Computed values

PBE predicts that PbSi5N8 (R-3m, no. 166) has a unit-cell volume (hexagonal axes, 42 atoms) of 406.1 Å³.

rSCAN predicts that Tl4SbBi3 (P-43m, no. 215) has a unit-cell volume of 324.3 Å³ and a number of atoms in the cell of 8.

PBEsol predicts that yttrium gallium nitride (YGa5N6) (Cm, no. 8) has a unit-cell volume of 296.2 Å³ and a number of formula units Z of 2.

PET-OMAD-S (machine-learned potential) predicts that wurtzite GaN has a unit-cell volume (4 atoms) of 45.52 Å³.

r2SCAN+rVV10 gives gold tin fluoride (Au2SnF8) (P-1, no. 2) a unit-cell volume (11 atoms) of 156.6 Å³ and a volume per atom of 14.24 Å³.

r2SCAN gives MnPtGa (F-43m) a unit-cell volume (12 atoms) of 212.2 Å³.

HSE06 gives ordered CdS0.25Te0.75 (P3m1, no. 156) a unit-cell volume (8 atoms) of 262.7 Å³.

r2SCAN gives Y2Ni2Zn intermetallic (Immm, no. 71) a unit-cell volume of 182.7 Å³ and a number of formula units Z of 2.